Computed values

According to r2SCAN meta-GGA, Gd2MgGe2 (P4/mbm) has an imaginary part of the interband dielectric function at 0.5 eV of 21, an imaginary part of the interband dielectric function at 0.75 eV of 18, an imaginary part of the interband dielectric function at 1 eV of 17, an imaginary part of the interband dielectric function at 1.25 eV of 15, an imaginary part of the interband dielectric function at 1.5 eV of 16 and an imaginary part of the interband dielectric function at 2 eV of 18.
At the r2SCAN meta-GGA level, Hf4GaC2Se (P-6m2) shows an imaginary part of the interband dielectric function at 0.5 eV of 42, an imaginary part of the interband dielectric function at 0.75 eV of 34, an imaginary part of the interband dielectric function at 1 eV of 28, an imaginary part of the interband dielectric function at 1.25 eV of 23, an imaginary part of the interband dielectric function at 1.5 eV of 21 and an imaginary part of the interband dielectric function at 2 eV of 17.
At the r2SCAN meta-GGA level, CaCo2Ga (P6_3/mmc) shows an imaginary part of the interband dielectric function at 3 eV of 9.2 and an imaginary part of the interband dielectric function at 5 eV of 4.6.
At the r2SCAN meta-GGA level, V2MnFe (Fm-3m) shows an imaginary part of the interband dielectric function at 3 eV of 18 and an imaginary part of the interband dielectric function at 5 eV of 11.
At the r2SCAN meta-GGA level, MgAg6In (P4/mmm) shows an imaginary part of the interband dielectric function at 0.5 eV of 90, an imaginary part of the interband dielectric function at 0.75 eV of 37, an imaginary part of the interband dielectric function at 1 eV of 14, an imaginary part of the interband dielectric function at 1.25 eV of 6.7, an imaginary part of the interband dielectric function at 1.5 eV of 4.5 and an imaginary part of the interband dielectric function at 2 eV of 7.4.
According to r2SCAN meta-GGA, ScCoRuSi (F-43m) has an imaginary part of the interband dielectric function at 0.5 eV of 19, an imaginary part of the interband dielectric function at 0.75 eV of 18, an imaginary part of the interband dielectric function at 1 eV of 34, an imaginary part of the interband dielectric function at 1.25 eV of 32, an imaginary part of the interband dielectric function at 1.5 eV of 30 and an imaginary part of the interband dielectric function at 2 eV of 19.
At the r2SCAN meta-GGA level, Bi2PdO4 (I4cm) shows an imaginary part of the interband dielectric function at 3 eV of 2.0 and an imaginary part of the interband dielectric function at 5 eV of 7.1.
According to r2SCAN meta-GGA, SrCoPH (P4/nmm) has an imaginary part of the interband dielectric function at 0.5 eV of 6.7, an imaginary part of the interband dielectric function at 0.75 eV of 2.7, an imaginary part of the interband dielectric function at 1 eV of 3.7, an imaginary part of the interband dielectric function at 1.25 eV of 9.5, an imaginary part of the interband dielectric function at 1.5 eV of 9.2 and an imaginary part of the interband dielectric function at 2 eV of 8.1.
According to r2SCAN meta-GGA, Cu7Ag (Cmmm) has an imaginary part of the interband dielectric function at 3 eV of 6.5 and an imaginary part of the interband dielectric function at 5 eV of 6.3.
According to r2SCAN meta-GGA, CuAu8Si2 (Immm) has an imaginary part of the interband dielectric function at 3 eV of 8.7 and an imaginary part of the interband dielectric function at 5 eV of 5.7.
According to r2SCAN meta-GGA, Sc2WRuC3 (Cm) has an imaginary part of the interband dielectric function at 3 eV of 11 and an imaginary part of the interband dielectric function at 5 eV of 9.7.
According to r2SCAN meta-GGA, Ba3Ga3Si2 (Cmcm) has an imaginary part of the interband dielectric function at 0.5 eV of 21, an imaginary part of the interband dielectric function at 0.75 eV of 22, an imaginary part of the interband dielectric function at 1 eV of 22, an imaginary part of the interband dielectric function at 1.25 eV of 16, an imaginary part of the interband dielectric function at 1.5 eV of 15 and an imaginary part of the interband dielectric function at 2 eV of 14.
At the r2SCAN meta-GGA level, Sr2AgAu3Ga4 (P-4m2) shows an imaginary part of the interband dielectric function at 0.5 eV of 112, an imaginary part of the interband dielectric function at 0.75 eV of 44, an imaginary part of the interband dielectric function at 1 eV of 29, an imaginary part of the interband dielectric function at 1.25 eV of 25, an imaginary part of the interband dielectric function at 1.5 eV of 22 and an imaginary part of the interband dielectric function at 2 eV of 17.
According to r2SCAN meta-GGA, CaRh2IrGa4 (R-3m) has an imaginary part of the interband dielectric function at 0.5 eV of 31, an imaginary part of the interband dielectric function at 0.75 eV of 37, an imaginary part of the interband dielectric function at 1 eV of 26, an imaginary part of the interband dielectric function at 1.25 eV of 22, an imaginary part of the interband dielectric function at 1.5 eV of 19 and an imaginary part of the interband dielectric function at 2 eV of 20.
At the r2SCAN meta-GGA level, Zr3TaSi2 (Fmm2) shows an imaginary part of the interband dielectric function at 3 eV of 17 and an imaginary part of the interband dielectric function at 5 eV of 8.7.
At the r2SCAN meta-GGA level, YPd5In2 (I4/mmm) shows an imaginary part of the interband dielectric function at 0.5 eV of 44, an imaginary part of the interband dielectric function at 0.75 eV of 39, an imaginary part of the interband dielectric function at 1 eV of 30, an imaginary part of the interband dielectric function at 1.25 eV of 27, an imaginary part of the interband dielectric function at 1.5 eV of 19 and an imaginary part of the interband dielectric function at 2 eV of 20.
According to r2SCAN meta-GGA, La2Mg4NiRu (Amm2) has an imaginary part of the interband dielectric function at 3 eV of 12 and an imaginary part of the interband dielectric function at 5 eV of 4.3.
According to r2SCAN meta-GGA, Pt3Sn4 (C2/m) has an imaginary part of the interband dielectric function at 0.5 eV of 35, an imaginary part of the interband dielectric function at 0.75 eV of 42, an imaginary part of the interband dielectric function at 1 eV of 34, an imaginary part of the interband dielectric function at 1.25 eV of 28, an imaginary part of the interband dielectric function at 1.5 eV of 25 and an imaginary part of the interband dielectric function at 2 eV of 24.
At the r2SCAN meta-GGA level, Fe2WSi (P4/mmm) shows an imaginary part of the interband dielectric function at 0.5 eV of 32, an imaginary part of the interband dielectric function at 0.75 eV of 36, an imaginary part of the interband dielectric function at 1 eV of 45, an imaginary part of the interband dielectric function at 1.25 eV of 43, an imaginary part of the interband dielectric function at 1.5 eV of 33 and an imaginary part of the interband dielectric function at 2 eV of 25.
At the r2SCAN meta-GGA level, SrAl12 (I4/mmm) shows an imaginary part of the interband dielectric function at 0.5 eV of 187, an imaginary part of the interband dielectric function at 0.75 eV of 118, an imaginary part of the interband dielectric function at 1 eV of 84, an imaginary part of the interband dielectric function at 1.25 eV of 75, an imaginary part of the interband dielectric function at 1.5 eV of 53 and an imaginary part of the interband dielectric function at 2 eV of 29.
At the r2SCAN meta-GGA level, Co8Al (I4/mmm) shows an imaginary part of the interband dielectric function at 3 eV of 14 and an imaginary part of the interband dielectric function at 5 eV of 4.9.
At the r2SCAN meta-GGA level, Ca2Ni2Ga3 (C2/m) shows an imaginary part of the interband dielectric function at 3 eV of 10 and an imaginary part of the interband dielectric function at 5 eV of 6.7.
According to r2SCAN meta-GGA, Hf2TiNi4Ge4 (Immm) has an imaginary part of the interband dielectric function at 3 eV of 13 and an imaginary part of the interband dielectric function at 5 eV of 11.
At the r2SCAN meta-GGA level, Sc2CrGa3 (P63/mmc) shows an imaginary part of the interband dielectric function at 0.5 eV of 18, an imaginary part of the interband dielectric function at 0.75 eV of 40, an imaginary part of the interband dielectric function at 1 eV of 47, an imaginary part of the interband dielectric function at 1.25 eV of 29, an imaginary part of the interband dielectric function at 1.5 eV of 30 and an imaginary part of the interband dielectric function at 2 eV of 20.